PbMg5S2Se4 [#8]
functional: MACE-MPA-0 (machine-learned potential)
cell volume V: 667.1 Å³
number of atoms in the cell: 24

LiCuIn2 [F-43m]
functional: DFT-PBEsol
cell volume V: 290.2 Å³
number of atoms in the cell: 16

MoSi3C4 [#156]
functional: DFT-PBEsol
cell volume V: 87.57 Å³
number of formula units Z: 1

PtAs2 [#205]
functional: BEEF-vdW
cell volume V: 227.4 Å³
number of atoms in the cell: 12
volume per atom: 18.95 Å³

CuPt-ordered InGaSb2 [#160]
functional: DFT-PBE
cell volume V (hexagonal axes): 399.3 Å³
number of formula units Z: 3

LiOH [#129]
functional: r2SCANh
cell volume V: 52.56 Å³
number of atoms in the cell: 6

SrMg4SiSb2 [R-3m]
functional: DFT-r2SCAN
cell volume V (hexagonal axes, Z = 3): 644.9 Å³

Nb4Co7Ga2Ge2 [#42]
functional: DFT-r2SCAN
cell volume V: 805.8 Å³
number of atoms in the cell: 60
volume per atom: 13.43 Å³

Pt3Te2 [#155]
functional: DFT-r2SCAN
cell volume V (hexagonal axes, Z = 3): 319.2 Å³

Ba2SrCl6 [#189]
functional: DFT-r2SCAN
cell volume V: 250.8 Å³
number of atoms in the cell: 9

ZrTiCoSi2 [#119]
functional: DFT-PBEsol
cell volume V: 150.5 Å³
number of atoms in the cell: 10

Pt2CuAl [#47]
functional: DFT (LDA)
cell volume V: 53.12 Å³
number of atoms in the cell: 4

Mn2CoGe2 [#62]
functional: DFT-r2SCAN
cell volume V: 285.4 Å³
number of formula units Z: 4

Li3Ta7O19 [#176]
functional: DFT-r2SCAN
cell volume V: 672.2 Å³
number of atoms in the cell: 58

YCdPb [#216]
functional: DFT (LDA)
cell volume V (Z = 4): 319.3 Å³

Pt2Ni9Ge [#123]
functional: SevenNet-l3i5 (machine-learned potential)
cell volume V: 141.3 Å³
number of formula units Z: 1
volume per atom: 11.77 Å³